HSE06 + spin-orbit coupling run on SrZr4(AsO4)6 (R-3), free holes (remark: The holes are so heavy that they may hop rather than move in bands, which the calculation assumes) finished: Seebeck coefficient at 300 K (doping 1e+18 per cm³) = 775 μV/K, Seebeck coefficient at 300 K (doping 1e+19 per cm³) = 577 μV/K, Seebeck coefficient at 300 K (doping 1e+20 per cm³) = 378 μV/K, Seebeck coefficient at 300 K (doping 1e+21 per cm³) = 175 μV/K
r2SCAN + spin-orbit coupling run on AgZnAsS3 (Cc), free holes finished: Seebeck coefficient at 300 K (doping 1e+18 per cm³) = 608 μV/K, Seebeck coefficient at 300 K (doping 1e+19 per cm³) = 411 μV/K, Seebeck coefficient at 300 K (doping 1e+20 per cm³) = 222 μV/K, Seebeck coefficient at 300 K (doping 1e+21 per cm³) = 84 μV/K
r2SCAN + spin-orbit coupling run on CaBi2ZrO6 (R3), n-type carriers finished: Seebeck coefficient at 300 K (doping 1e+18 per cm³) = -583 μV/K, Seebeck coefficient at 300 K (doping 1e+19 per cm³) = -385 μV/K, Seebeck coefficient at 300 K (doping 1e+20 per cm³) = -194 μV/K, Seebeck coefficient at 300 K (doping 1e+21 per cm³) = -53 μV/K
r2SCAN + spin-orbit coupling run on stillwellite-type barium borophosphate, free holes finished: Seebeck coefficient at 300 K (doping 1e+18 per cm³) = 616 μV/K, Seebeck coefficient at 300 K (doping 1e+19 per cm³) = 418 μV/K, Seebeck coefficient at 300 K (doping 1e+20 per cm³) = 231 μV/K, Seebeck coefficient at 300 K (doping 1e+21 per cm³) = 81 μV/K
HSE06 + spin-orbit coupling run on C2H3CuN4S (P21/c), electrons (remark: The electrons are so heavy that they may hop rather than move in bands, which the calculation assumes) finished: Seebeck coefficient at 300 K (doping 1e+18 per cm³) = -760 μV/K, Seebeck coefficient at 300 K (doping 1e+19 per cm³) = -561 μV/K, Seebeck coefficient at 300 K (doping 1e+20 per cm³) = -362 μV/K, Seebeck coefficient at 300 K (doping 1e+21 per cm³) = -161 μV/K
r2SCAN + spin-orbit coupling run on Sr3AlSb3 (Cmce), n-type carriers (remark: The undoped crystal's own electrons and holes change the coefficient by 10 μV/K or more up to 10¹⁹ per cm³ at 900 K, and the second set's often at heavier doping and lower temperature too. Those values hang on the gap, and on giving electrons and holes the same relaxation time. r2SCAN usually makes a gap too narrow. HSE06 gives these bands a gap of 0.83 eV) finished: Seebeck coefficient at 300 K (doping 1e+18 per cm³) = -398 μV/K, Seebeck coefficient at 300 K (doping 1e+19 per cm³) = -208 μV/K, Seebeck coefficient at 300 K (doping 1e+20 per cm³) = -76 μV/K, Seebeck coefficient at 300 K (doping 1e+21 per cm³) = -35 μV/K
HSE06 + spin-orbit coupling run on Zr3TiS8 (R-3m), free holes finished: Seebeck coefficient at 300 K (doping 1e+18 per cm³) = 610 μV/K, Seebeck coefficient at 300 K (doping 1e+19 per cm³) = 412 μV/K, Seebeck coefficient at 300 K (doping 1e+20 per cm³) = 216 μV/K, Seebeck coefficient at 300 K (doping 1e+21 per cm³) = 61 μV/K
HSE06 hybrid DFT run on Sm(OH)2Cl (Pnma), n-type carriers finished: Seebeck coefficient at 300 K (doping 1e+18 per cm³) = -481 μV/K, Seebeck coefficient at 300 K (doping 1e+19 per cm³) = -286 μV/K, Seebeck coefficient at 300 K (doping 1e+20 per cm³) = -120 μV/K, Seebeck coefficient at 300 K (doping 1e+21 per cm³) = -34 μV/K
r2SCAN + spin-orbit coupling run on Cd2OSe (I-42d), free holes (remark: The undoped crystal's own electrons and holes change the coefficient by 10 μV/K or more up to 10¹⁸ per cm³ at 300 K, up to 10¹⁹ at 600 K and up to 10²⁰ at 900 K, and the second set's often at heavier doping and lower temperature too. Those values, of which some even have their sign reversed, hang on the gap, and on giving electrons and holes the same relaxation time. r2SCAN usually makes a gap too narrow. HSE06 gives these bands a gap of 0.81 eV) finished: Seebeck coefficient at 300 K (doping 1e+18 per cm³) = 529 μV/K, Seebeck coefficient at 300 K (doping 1e+19 per cm³) = 345 μV/K, Seebeck coefficient at 300 K (doping 1e+20 per cm³) = 174 μV/K, Seebeck coefficient at 300 K (doping 1e+21 per cm³) = 71 μV/K
HSE06 + spin-orbit coupling run on CaSbAsO6 (P-31c), n-type carriers finished: Seebeck coefficient at 300 K (doping 1e+18 per cm³) = -387 μV/K, Seebeck coefficient at 300 K (doping 1e+19 per cm³) = -198 μV/K, Seebeck coefficient at 300 K (doping 1e+20 per cm³) = -60 μV/K
r2SCAN + spin-orbit coupling run on MgSnAsP (I2_12_12_1), free holes finished: Seebeck coefficient at 300 K (doping 1e+18 per cm³) = 498 μV/K, Seebeck coefficient at 300 K (doping 1e+19 per cm³) = 309 μV/K, Seebeck coefficient at 300 K (doping 1e+20 per cm³) = 152 μV/K, Seebeck coefficient at 300 K (doping 1e+21 per cm³) = 61 μV/K
r2SCAN + spin-orbit coupling run on Au3AsS3 (R3c), electrons finished: Seebeck coefficient at 300 K (doping 1e+18 per cm³) = -475 μV/K, Seebeck coefficient at 300 K (doping 1e+19 per cm³) = -287 μV/K, Seebeck coefficient at 300 K (doping 1e+20 per cm³) = -153 μV/K, Seebeck coefficient at 300 K (doping 1e+21 per cm³) = -40 μV/K